Simulation summary

SnHgSe₂, two-dimensional (2D) nanosheet, parallel bilayer, Se-on-Se stacking by r²SCAN+D3(BJ) → binding energy per unit area between the two layers 0.177 J/m^2
Ge₂SeTe, two-dimensional (2D) nanosheet, 180°-twisted bilayer with Se directly above non-interfacial Ge by rev-vdW-DF2 → binding energy per unit area between the two layers 0.385 J/m^2